{"formula": "RhPt4", "sg": "I4/m", "xc": "PBEsol+DMFT", "Sommerfeld coefficient γ [mJ/(mol K²)]": 29.480}
{"formula": "Ti6Al2O", "sg": "P-3m1", "xc": "PBEsol+DMFT", "Sommerfeld coefficient γ [mJ/(mol K²)]": 24.849}
{"formula": "(110) Pt2Pd surface", "sg": "I4/mmm", "case": "3.9 Å film", "xc": "PBEsol+DMFT", "Sommerfeld coefficient γ [mJ/(mol K²)]": 16.599}
{"formula": "NbCo4Al", "sg": "F-43m", "xc": "PBEsol+DMFT", "Sommerfeld coefficient γ [mJ/(mol K²)]": 25.056}
{"formula": "CoPt4Zn", "sg": "P4/mmm", "xc": "PBEsol+DMFT", "Sommerfeld coefficient γ [mJ/(mol K²)]": 55.110}
{"formula": "Ni3Sn2Sb", "sg": "Cmcm", "xc": "PBEsol+DMFT", "Sommerfeld coefficient γ [mJ/(mol K²)]": 7.188}
{"formula": "HfRhAu2", "sg": "P4/mmm", "xc": "PBEsol+DMFT", "Sommerfeld coefficient γ [mJ/(mol K²)]": 8.684}
{"formula": "Ta4MoWFe2", "sg": "P4/mmm", "case": "1 + 1 superlattice", "xc": "PBEsol+DMFT", "Sommerfeld coefficient γ [mJ/(mol K²)]": 26.176}
{"formula": "WMoCo", "sg": "P3m1", "xc": "PBEsol+DMFT", "Sommerfeld coefficient γ [mJ/(mol K²)]": 15.306}
{"formula": "Ta3Mo3Pt2", "sg": "R32", "xc": "PBEsol+DMFT", "Sommerfeld coefficient γ [mJ/(mol K²)]": 19.224}
{"formula": "Hf3VC4", "sg": "I4/mmm", "xc": "PBEsol+DMFT", "Sommerfeld coefficient γ [mJ/(mol K²)]": 7.744}
{"formula": "Pt3PdCo4", "sg": "P4mm", "xc": "PBEsol+DMFT", "Sommerfeld coefficient γ [mJ/(mol K²)]": 157.36}
{"formula": "(100) RhPt2Zn surface", "sg": "I4/mmm", "case": "7.7 Å film", "xc": "PBEsol+DMFT", "Sommerfeld coefficient γ [mJ/(mol K²)]": 11.820}
{"formula": "(100) Nb2Fe surface", "sg": "I4/mmm", "case": "6.2 Å film", "xc": "PBEsol+DMFT", "Sommerfeld coefficient γ [mJ/(mol K²)]": 28.026}
{"formula": "FeMg6Ge2", "sg": "P-62m", "case": "-1.5% biaxial strain in the (11-20) plane", "xc": "PBEsol+DMFT", "Sommerfeld coefficient γ [mJ/(mol K²)]": 107.73}
{"formula": "(110) TiNiCuAl surface", "sg": "F-43m", "case": "4.2 Å film", "xc": "PBEsol+DMFT", "Sommerfeld coefficient γ [mJ/(mol K²)]": 5.816}